PBEsol+DMFT predicts that IrRh2Al3 (Cmmm) has an electronic heat capacity coefficient of 4.476 mJ/(mol K²). PBEsol+DMFT gives TiInSeS (R3m, No. 160) (using the ZrInSeS cell parameters) an electronic heat capacity coefficient of 9.156 mJ/(mol K²). PBEsol+DMFT gives Rh₂Cu₂Zn (R3̄m, No. 166) an electronic heat capacity coefficient of 11.000 mJ/(mol K²). PBEsol+DMFT gives HfNbSn (I4/mmm, No. 139) an electronic heat capacity coefficient of 4.110 mJ/(mol K²). PBEsol+DMFT gives RuCo₂AgCu₄ (R3̄m, No. 166) an electronic heat capacity coefficient of 99.28 mJ/(mol K²). PBEsol+DMFT gives TiCo2Al2 (I4/mmm) (at 4 GPa) an electronic heat capacity coefficient of 32.080 mJ/(mol K²). PBEsol+DMFT gives BaPb₃Ti₂Nb₂O₁₂ (I4mm, No. 107) an electronic heat capacity coefficient of 17.66 mJ/(mol K²). PBEsol+DMFT predicts that Pt₄NiHg (P4/mmm, No. 123) (using the Pt₄NiZn cell parameters) has an electronic heat capacity coefficient of 25.338 mJ/(mol K²). PBEsol+DMFT predicts that RhCu₂Zn₄ (I4/mmm, No. 139) (using the RhPt₂Zn₄ cell parameters) has an electronic heat capacity coefficient of 4.802 mJ/(mol K²). PBEsol+DMFT predicts that NbSiSb (P4/nmm, No. 129) has an electronic heat capacity coefficient of 1.347 mJ/(mol K²). PBEsol+DMFT gives HfNbCGe (P3̄m1, No. 164) an electronic heat capacity coefficient of 3.460 mJ/(mol K²). PBEsol+DMFT gives CoGaS (Pmn21) (on the lattice of IrGaS) an electronic heat capacity coefficient of 7.917 mJ/(mol K²). PBEsol+DMFT predicts that Cr8N (P42/mnm) has an electronic heat capacity coefficient of 30.474 mJ/(mol K²). PBEsol+DMFT predicts that CoRhAg₂Te₈ (C2/m, No. 12) has an electronic heat capacity coefficient of 11.84 mJ/(mol K²). PBEsol+DMFT gives Co₆CAs₂ (P3̄1m, No. 162) (at 10 gigapascals) an electronic heat capacity coefficient of 49.131 mJ/(mol K²). PBEsol+DMFT predicts that ordered Hf₀.₅Ti₀.₅Ir₃ (Fm3̄m, No. 225) has an electronic heat capacity coefficient of 6.780 mJ/(mol K²). PBEsol+DMFT predicts that RuC (Immm) has an electronic heat capacity coefficient of 2.674 mJ/(mol K²). PBEsol+DMFT gives Nb2Si3C5 (I-4m2) (-3.6% biaxial strain in the (001) plane) an electronic heat capacity coefficient of 6.59 mJ/(mol K²). PBEsol+DMFT predicts that a (0001) film of Ti2W3 (about 9 Å thick ({111} on the underlying cubic axes)) has an electronic heat capacity coefficient of 18.115 mJ/(mol K²). PBEsol+DMFT gives CaCoSb2 (P4/nmm) (at 4 GPa) an electronic heat capacity coefficient of 13.784 mJ/(mol K²). PBEsol+DMFT predicts that a (100) slab of Ca₂CuO₃ (dicalcium cuprate) (Immm, No. 71) (t_film = 4.8 Å) has an electronic heat capacity coefficient of 1.836 mJ/(mol K²). PBEsol+DMFT predicts that Sr₂Mn₂CP₂ (C2/m, No. 12) has an electronic heat capacity coefficient of 15.428 mJ/(mol K²). PBEsol+DMFT predicts that TaNi₂P₂ (P3̄m1, No. 164) has an electronic heat capacity coefficient of 6.580 mJ/(mol K²). PBEsol+DMFT predicts that PtCoZnGa (F4̄3m, No. 216) (remark: not the ground state) has an electronic heat capacity coefficient of 17.608 mJ/(mol K²). PBEsol+DMFT gives Si₂MoVN₄ (P3m1, No. 156) an electronic heat capacity coefficient of 8.472 mJ/(mol K²). PBEsol+DMFT predicts that ZrTiAg (Cm, No. 8) has an electronic heat capacity coefficient of 4.251 mJ/(mol K²). PBEsol+DMFT predicts that a Co₂NiAl(100) slab (I4̄m2, No. 119) (t_film = 7.3 Å) has an electronic heat capacity coefficient of 66.84 mJ/(mol K²). PBEsol+DMFT predicts that Co₂IrNi₃GeSi₅ (Pmm2, No. 25) has an electronic heat capacity coefficient of 26.92 mJ/(mol K²). PBEsol+DMFT gives NiPtTe₁₀ (C2/m, No. 12) (+1% equibiaxial strain in (001)) an electronic heat capacity coefficient of 14.65 mJ/(mol K²). PBEsol+DMFT predicts that Ni₂Zn₂Ge (P3̄m1, No. 164) has an electronic heat capacity coefficient of 5.785 mJ/(mol K²). PBEsol+DMFT gives CoCu (P3̄m1, No. 164) (at 15 gigapascals) an electronic heat capacity coefficient of 13.488 mJ/(mol K²). PBEsol+DMFT gives the (11-20) surface of NiBiTe (P3m1) (8.0 Å film) an electronic heat capacity coefficient of 3.606 mJ/(mol K²).